| Crystal | Space group | Theory | Remark | Result |
|---|---|---|---|---|
| GeLi2SSe2 | Cmc2_1 | r2SCAN+rVV10 | - | magnetic moment 0.00 μB per formula unit |
| AsRbS5Se | Pmn2_1 | r2SCAN+rVV10 | - | total magnetic moment 0.00 μB/formula unit |
| Au4LaLiO8 | Pmm2 | r2SCAN | - | total spin moment 0.00 μB per formula unit |
| LaCeSb | I4/mmm | r2SCAN | - | net moment per formula unit 1.15 μB |
| TiZn | P4/mmm | PBEsol+SOC | - | total magnetic moment per formula unit 0.23 μB |
| CoFe2Ni | Pmmm | r2SCAN | - | net magnetic moment 7.85 μB/formula unit |
| Ag2Ca6Cs2Sb3Sn | P4mm | r2SCAN+rVV10 | - | total spin moment 0.00 μB per formula unit |
| Na3ScF6 | Fm-3m | r2SCAN | - | total spin moment per formula unit 0.00 μB |
| N6Ti5Zr | C2/m | r2SCAN | - | magnetic moment 0.00 μB per formula unit |
| I2O4Sr3Te | Amm2 | r2SCANh | - | net magnetic moment 0.00 μB/formula unit |
| lanthanum monofluoride | I4/mmm | r2SCAN | the magnetic order is undecided | magnetic moment 0.3 μB/formula unit |
| Ni2Pt | Cmcm | r2SCAN | - | total spin moment 2.0 μB/formula unit |
| La3Mg2Se6Te2Y | P2_1/c | r2SCAN | - | total magnetic moment 0.00 μB per formula unit |
| cobalt metavanadate | P-1 | r2SCAN+U | - | net magnetic moment 0.00 μB/formula unit |
| SrP2 | P21/c | r2SCAN | - | total spin moment per formula unit 0.00 μB |
| C4PaTh3 | R-3m | r2SCAN | - | total magnetic moment per formula unit 0.00 μB |
| CuSc2Se | Cmcm | r2SCAN | - | total spin moment 0.00 μB/formula unit |
| CsMgAlCl6 | F-43m | r2SCAN+rVV10 | - | magnetic moment 0.00 μB/formula unit |
| Cd5Se4S | P3m1 | r2SCAN+rVV10 | - | magnetic moment 0.00 μB/formula unit |
| Rb2Cr4O7 | Cm | r2SCAN | another spin order may be lower | total magnetic moment 12.00 μB per formula unit |
| BiHg8 | P-1 | r2SCAN | - | total spin moment 0.00 μB/formula unit |
| cubic Hf3N4 | I-43d | r2SCANh | - | total magnetic moment per formula unit 0.00 μB |
| N4Ti2V | Fd-3m | r2SCAN | - | magnetic moment 0.00 μB per formula unit |
| MoNiO3 | R-3 | v2-sregTM | another spin order may be lower | total magnetic moment 1.05 μB per formula unit |